r2SCAN gives Y2MoO6 [I4_1/acd, #142] a hole mass (in the ab plane) of 1.3 m_e.

r2SCAN predicts that Y2(CN2)NI [Cmmm, #65] has a hole mass (along c) of 0.69 m_e, a hole mass (along a) of 3.3 m_e and a hole mass (along b) of 4.2 m_e.

r2SCAN+U gives Ag2Ni3(HPO4)(PO4)2 [Ima2, #46] a hole mass (along b) of 1.5 m_e and a hole mass (along c) of 2.6 m_e.

r2SCAN predicts that Al5O7(OH) [P63mc] has a hole mass (in the ab plane) of 4.2 m_e and a hole mass (along c) of 2.2 m_e.